According to DFT (r2SCAN), BiMgO3 in R3, rhombohedral has a conventional cell volume (hexagonal axes, Z = 6) of 378.0 Å³ and a volume per atom of 12.60 Å³.